DFT results

Within DFT (r2SCAN), the (110) surface plane of orthorhombic Sr₂CaSn₅ intermetallic in Cmcm (Sn termination above Sn and 2 Sr) is found to have a work function of 3.25 eV.
The (101̄0) surface plane of hexagonal Y₃Pd₂Sn₃ intermetallic in P6̄2m (6.5 Å thick layer) was studied in DFT (PBEsol), where its work function equals 3.74 eV.
The (100) surface plane of tetragonal Sc₄Mg₃Ni intermetallic in P4/mmm (a half-occupied layer of Sc termination above Mg₃Ni) was studied in DFT (r2SCAN), where its work function equals 3.20 eV.
Within DFT (r2SCAN), the (211) surface of LaPt4Ge12 in Im-3 (ending in Ge over Ge and Ge) is found to have a work function of 4.69 eV.